First-principles data

PBE+D3(BJ) predicts that monoclinic KAgH₂O₂ [Pm] (remark: doubtful: it relaxed to a cell whose proportions differ from the given one's by over 8%) has a unit cell volume of 81.09 Å³ and a number of atoms in the cell of 6.
GGA-PBEsol gives cubic Ti₃Ni₂Al [Fd-3m] a unit cell volume (Z = 16) of 1344 Å³.